[r²SCAN with spin–orbit coupling] Al4SbAs3 (P-43m): SO split-off energy = 0.42 eV, valence-band spin splitting = 0.00 meV, spin splitting of the conduction band = 0.00 meV
[r²SCAN with spin–orbit coupling] K2LiAgTe2 (Ibam, orthorhombic): SO split-off energy = 0.63 eV, valence-band spin splitting = 0.00 meV, α (VB spin splitting) = 0.00 eV Å, spin splitting of the conduction band = 0.00 meV, spin-splitting strength α in the conduction band = 0.00 eV Å
[r²SCAN with spin–orbit coupling] MgSc2Te4 (Fd-3m, cubic): SO split-off energy = 0.91 eV, valence-band spin splitting = 0.00 meV, α (VB spin splitting) = 0.00 eV Å, spin splitting of the conduction band = 0.00 meV, spin-splitting strength α in the conduction band = 0.00 eV Å
[r²SCAN with spin–orbit coupling] Tl6MgCl8 (Fm-3m, cubic): SO split-off energy = 0.017 eV, valence-band spin splitting = 0.00 meV, α (VB spin splitting) = 0.00 eV Å, spin splitting of the conduction band = 0.00 meV, spin-splitting strength α in the conduction band = 0.00 eV Å
[r²SCAN with spin–orbit coupling] ordered Hg0.5Cd0.5Se (I-42d, tetragonal): SO split-off energy = 0.29 eV, valence-band spin splitting = 5 meV, spin splitting of the conduction band = 0.00 meV, spin-splitting strength α in the conduction band = 0.37 eV Å
[r²SCAN with spin–orbit coupling] CuCoPdO4 (Imma, orthorhombic): SO split-off energy = 0.11 eV, valence-band spin splitting = 0.00 meV, α (VB spin splitting) = 0.00 eV Å, spin splitting of the conduction band = 0.00 meV, spin-splitting strength α in the conduction band = 0.00 eV Å
[r²SCAN with spin–orbit coupling] RbBaCoH6 (F-43m): SO split-off energy = 0.083 eV, valence-band spin splitting = 0.00 meV, spin splitting of the conduction band = 0.00 meV
[r²SCAN with spin–orbit coupling] Cu2ZnSiTe2Se2 (C2, monoclinic): SO split-off energy = 0.32 eV, valence-band spin splitting = 6 meV, α (VB spin splitting) = 0.36 eV Å, spin splitting of the conduction band = 6 meV, spin-splitting strength α in the conduction band = 0.40 eV Å